Calculated properties

crystal; space group; theory; remark; result
tetragonal MgMnPd₂Te₂; P-4m2, #115; DFT (r2SCAN); -; "unit cell volume 127.3 Å³; number of formula units Z 1"
cubic nickel monogermanide; P2₁3, #198; DFT (PBEsol); -; cell volume (Z = 4) 101.1 Å³
tetragonal CuGa₂AsS₂; I-4m2, #119; r2SCAN+rVV10; -; "unit-cell volume 236.9 Å³; number of formula units Z 2"
NiV2O6; P-1; r2SCAN+U; -; "unit-cell volume (Z = 3) 293.2 Å³; volume per atom 10.86 Å³"
cubic SrCaZrTiO₆; F-43m, #216; PW91; -; "cell volume 521.1 Å³; number of atoms in the cell 40; volume per atom 13.03 Å³"
rutile germanium oxide; -; DFT (r2SCAN); -; "cell volume (6 atoms) 56.08 Å³; volume per atom 9.346 Å³"
Ge2Ga2Te5; P-3m1; rev-vdW-DF2; -; "conventional cell volume 244.4 Å³; number of atoms in the cell 9"
CrCu2; I4/mmm; hybrid DFT (HSE06); "not the ground state; doubtful"; conventional cell volume (Z = 2) 69.35 Å³
cubic calcium selenate; P-43m, #215; DFT (r2SCAN); -; "cell volume V 88.98 Å³; number of formula units Z 1; volume per atom 14.83 Å³"
GeZr2C3; P3m1; MACE-MPA-0 (machine-learned potential); -; conventional cell volume (Z = 2) 180.4 Å³
orthorhombic ZnSnPSb; Pmm2, #25; DFT (r2SCAN); -; "unit cell volume 107.2 Å³; number of atoms in the cell 4; volume per atom 26.81 Å³"
hexagonal ZrNb₂; P-6m2, #187; DFT (PBEsol); -; "volume of the conventional unit cell (3 atoms) 56.85 Å³; volume per atom 18.95 Å³"
trigonal TaWSiC₃; P3m1, #156; DFT (PBEsol); -; "cell volume V 73.48 Å³; number of formula units Z 1"
Sc5Sb4S; C2/m; DFT (r2SCAN); -; volume of the unit cell (20 atoms) 476.6 Å³
cubic MoTe; P2₁3, #198; r2SCANh; -; cell volume V (8 atoms) 159.4 Å³
monoclinic Zn₆Ge₃Se₅S₇; Cm, #8; DFT (r2SCAN); -; "cell volume 948.4 Å³; number of formula units Z 2"
monoclinic Si₂Te₃S; C2, #5; DFT (r2SCAN); -; "unit-cell volume 379.9 Å³; number of formula units Z 2"
cubic Co₄HfV₃; Im-3m, #229; DFT (PBEsol); -; "unit cell volume (Z = 2) 201.2 Å³; volume per atom 12.58 Å³"
orthorhombic Sc₃Ni₂Si₇; Cmmm, #65; DFT (PBEsol); -; "cell volume 353.5 Å³; number of formula units Z 2"
tetragonal GaAlN₂; P4/mmm, #123; SCAN; -; "cell volume 35.26 Å³; number of atoms in the cell 4"
Hf3B2; P4/mbm; hybrid DFT (HSE06); -; "cell volume V 146.6 Å³; number of atoms in the cell 10"
SnGe; F-43m; MACE-MPA-0 (machine-learned potential); -; "unit cell volume 227.8 Å³; number of formula units Z 4"
MgCd; Pmma; DFT (r2SCAN); -; "unit cell volume (4 atoms) 83.52 Å³; volume per atom 20.88 Å³"
monoclinic Ni₅S₈; C2/m, #12; DFT (PBE); -; "unit cell volume 404.0 Å³; number of atoms in the cell 26; volume per atom 15.54 Å³"